K5AuO2Te (P4/mmm) / PET-OMAD-S (machine-learned potential) (remark: without LO-TO splitting) / highest-frequency Γ mode without LO–TO splitting 591 1/cm
CsSi3As3 (Pbam) / r2SCAN+rVV10 / splitting of the top two valence bands 0.00 eV
C26H46O4 (P-1) / r2SCAN+rVV10 shifted to the HSE06 gap / principal index of refraction at λ = 589 nm with vibration direction 49° from c 1.57 / principal index of refraction at λ = 589 nm with vibration direction 42° from c 1.69 / RI at 589 nm (vibration direction 48° from a) 1.71
Rb2ScNpSe4 (P2/m) / r2SCAN+rVV10 / formation energy relative to the convex hull 20 meV per atom / cohesive energy 4.51 eV atom⁻¹ / crystal density 5.39 g/cm³ / heat of formation with spin-orbit effects included -1.765 eV atom⁻¹
Ti2Ni9Ga intermetallic (P4/mmm) / r²SCAN / Ti 3d contribution to N(E_F) in states per eV per Ti atom 0.12 / Ni 3d contribution to N(E_F) in states per eV per Ni atom 0.52 / Ga 4s contribution to N(E_F) in states per eV per Ga atom 0.015 / Ga 4p contribution to N(E_F) in states per eV per Ga atom 0.067
Sc7CCl12 (R3) / r²SCAN / EFG V_zz (C) 0.02 ×10²¹ V/m²
BaAgBi intermetallic (P-6m2), lattice parameters set to BaAgSb values / HSE06 / near-Fermi-level density of states (DOS, window half-width ≈ 0.2 eV) 0.031 states/eV per atom
LaRhTl4Si2 (P4/mmm) / r²SCAN / E_f -0.09 eV atom⁻¹